crystal  space group  system  experiment  method  remark  surface energy [J/m2]
CuPd2Fe  I4/mmm  (100) facet, 5.8 Å slab  -  HSE  doubtful: it includes the strain energy of another functional's geometry  1.5
SiS2F12  R-3m  (11-23) facet  -  r2SCAN+rVV10  perhaps lowered by a distortion  0.1
CsNdP4O12 (cesium neodymium tetraphosphate)  P21  (100) facet, terminated by O over O and P  -  r²SCAN  -  0.5
MoB (molybdenum monoboride)  Pnma  (001) facet  -  r²SCAN  -  3.1
InAl2PSb2  P3m1  (11-20) surface, 6.4 Å film  -  r²SCAN  -  0.5
LiHg2Ni4AlO8  P2/m  (010) surface  -  r2SCAN+U  may be polar  1.2
Hg4Ag5P8Cl5  C2/m  (001) facet, terminated by half a plane of Ag over 2 Cl  -  r²SCAN  -  0.4
HgGe4Te5  P3m1  (01-13) facet  -  r2SCAN+rVV10  -  0.4
ZnBaGe  P63/mmc  (0001) facet, terminated by half a plane of Ba over ZnGe  -  r²SCAN  -  0.8
wurtzite gallium arsenide  -  (10-13) facet  GaAs (zinc-blende, F-43m): surface energy 0.86 J/m² ((110) face)  r²SCAN  -  0.8
SnAg2STe2  Cmc21  (100) facet, 6.6 Å slab  -  r²SCAN  -  0.1
RaO  P63/mmc  (11-20) surface, 7.8 Å film  -  r²SCAN  -  0.4
TaPt2  Cmcm  (130) surface  -  r²SCAN  -  2.2
Pb2PoS  R-3m  (10-11) facet  -  r2SCAN+rVV10  -  0.4
rutile CrO2  P42/mnm  (100) surface, 6.6 Å film  -  rev-vdW-DF2+U  doubtful: it includes the strain energy of another functional's geometry  1.5
AgYSrSTe2  Cmcm  (010) facet, 7.1 Å slab  -  PET-MAD-S 1.6 (machine-learned potential)  -  0.6
Na2Sr2Ag15  R-3m  (01-12) surface  -  GGA-PBEsol  -  0.8
Sn3Pd2La3  Cmcm  (170) facet  -  r²SCAN  -  0.9
AgBa2Li2AsTe2  P63mc  (11-20) facet  -  r2SCAN+rVV10  -  0.6
TcMoSc5C7  Amm2  (010) facet  -  GGA-PBEsol  -  2.0
ordered Mg0.5Cd0.5Te0.25S0.75  Pmn21  (010) facet  -  r2SCAN+rVV10  -  0.5
CrMo4V8  C2/m  (110) facet, 7.6 Å slab  -  SevenNet-l3i5 (machine-learned potential)  -  3.1
PtPd2Zr  Cmcm  (010) facet  -  r²SCAN  -  2.0
NiLaSi  I41md  (112) facet, non-spin-polarized  -  r²SCAN  -  1.1
SnCd4Se5  I4/mmm  (100) facet, 8.0 Å slab  -  GGA-PBEsol  -  0.4
NiGa2  Im-3m  (321) surface, no spin  -  r²SCAN  -  1.2
Th2YB6C3  P6/mmm  (11-21) facet  -  r²SCAN  -  1.8
Al3IrSc4  Pmmm  (112) facet  -  r²SCAN  -  1.4
InSc  P4/mmm  (110) facet  -  r²SCAN  -  1.1
V7W2Mo2  C2/m  (110) surface  -  r²SCAN  -  3.0
AgCsSe  P63/mmc  (21-30) facet  -  r2SCAN+rVV10  -  0.4
CeMoN2  Pnma  (103) surface  -  r²SCAN  -  1.6